Calculated properties

According to r2SCAN+rVV10, PbSi4C3Ge2 in R3m has a volume of the conventional unit cell (hexagonal axes) of 454.2 Å³ and a number of atoms in the cell of 30.
At the LAK level, CuNb3O8 in P21/c shows a cell volume of 576.0 Å³ and a number of atoms in the cell of 48.
According to r2SCAN, Al2InGa3As2Sb4 in C2 has a unit cell volume (24 atoms) of 542.1 Å³.
According to r2SCAN+rVV10, Cs2RbTlI4 in P2/m has a unit cell volume of 404.2 Å³ and a number of atoms in the cell of 8.
According to r2SCAN, In2GaP3 in Cmc2_1 has a cell volume of 571.9 Å³ and a number of atoms in the cell of 24.
At the N12 level, AgGaSe2 in P-4m2 shows a cell volume (4 atoms) of 98.23 Å³.
At the EAM (force field) level, Ti5Co4Ag in P4/mmm (remark: doubtful: it relaxed to a cell whose proportions differ from the given one's by over 8%) shows a unit cell volume (10 atoms) of 149.1 Å³.
According to rVV10, ScInSb2S6 in R3m has a volume of the conventional unit cell (hexagonal axes, 30 atoms) of 715.4 Å³.
At the r2SCAN+rVV10 level, Rb2LiUTe4 in P2/m shows a cell volume V of 288.2 Å³ and a number of formula units Z of 1.
At the PBEsol level, Rb2InBiBr5Cl in P1 shows a conventional cell volume (10 atoms) of 379.3 Å³.
According to LDA, WMoSe3Te in P3m1 has a unit-cell volume of 124.6 Å³ and a number of formula units Z of 1.
At the CHGNet 0.3.0 (machine-learned potential) level, CoV in Pm-3m shows a conventional cell volume of 24.35 Å³ and a number of formula units Z of 1.
According to PET-MAD-S 1.6 (machine-learned potential), Ta5MoSi2 in P-4m2 has a unit cell volume (8 atoms) of 129.5 Å³.
According to r2SCAN+rVV10, NbO(SeO3)F in P2_1/c has a unit cell volume (28 atoms) of 399.3 Å³.
At the r2SCAN level, Ta5Mo4Ni in P4/mmm shows a cell volume V of 162.3 Å³, a number of atoms in the cell of 10 and a volume per atom of 16.23 Å³.
According to rVV10, C5H10N2O6 in P2_1 has a unit cell volume (Z = 2) of 403.6 Å³.